Simulation summary

Formula & Space group & Functional & Result \\
\hline
galena (PbS) & Fm$\bar{3}$m & PET-OMat-S (machine-learned potential) & unit-cell volume 216.3 Å³; number of formula units Z 4 \\
NaLaTi$_2$O$_6$ & P4/mmm & GGA-PBEsol & cell volume (Z = 1) 115.6 Å³; volume per atom 11.56 Å³ \\
Cd$_3$Hg$_2$Se$_5$ & R3m & r²SCAN & unit-cell volume (hexagonal axes) 873.8 Å³; number of formula units Z 3; volume per atom 29.13 Å³ \\
Ti$_6$RhNi & Pm$\bar{3}$ & GGA-PBEsol & volume of the conventional unit cell 118.8 Å³; number of formula units Z 1; volume per atom 14.85 Å³ \\